First-principles data

| formula | space group | system | functional | adsorption energy of F by r2SCAN [eV] |
|---|---|---|---|---|
| Ta6Mo5Ni intermetallic | Immm | (001) facet | DFT (r2SCAN) | -2.208 |